rocksalt EuO by r2SCAN => unit-cell volume 129.0 Å³, number of formula units Z 4
InAsS [P21/m] by HSE06 => conventional cell volume 137.3 Å³, number of atoms in the cell 6
Pb5Sn2S7 [Immm] by PBEsol => conventional cell volume (Z = 2) 703.4 Å³, volume per atom 25.12 Å³
Rb$_{7}$V$_{2}$Cl$_{11}$ [C2/m] by r2SCAN+rVV10 => unit cell volume 1112 Å³, number of formula units Z 2